Simulation summary

## platinum digermanide (P-1, #2)
r2SCAN meta-GGA results
ε″ (interband, 0.5 eV): 35
ε″ (interband, 0.75 eV): 34
ε″ (interband, 1 eV): 33
ε″ (interband, 1.25 eV): 27
ε″ (interband, 1.5 eV): 24
ε″ (interband, 2 eV): 23

## C28H24CoN4O10 (P-1, #2)
r²SCAN+rVV10 results
hull distance: 295 meV per atom
E_coh: 5.08 eV/atom
ρ_calc: 1.71 g cm⁻³